{"compound": "C2/c Cu6Sn5(100) on Cmcm SnSe(111)", "method": "r2SCAN+rVV10", "shortest film–substrate distance [Å]": 2.39, "dipole-induced potential shift at the interface [eV]": 0.28}
{"compound": "Ga₂InAg₉", "space_group": "P4/mmm, tetragonal", "method": "DFT-r2SCAN", "Ag 4d projected DOS at the Fermi level (states/eV per Ag atom)": 0.055, "In 5s projected DOS at the Fermi level (states/eV per In atom)": 0.13, "In 5p projected DOS at the Fermi level (states/eV per In atom)": 0.56, "Ga 4s projected DOS at the Fermi level (states/eV per Ga atom)": 0.12, "Ga 4p projected DOS at the Fermi level (states/eV per Ga atom)": 0.65}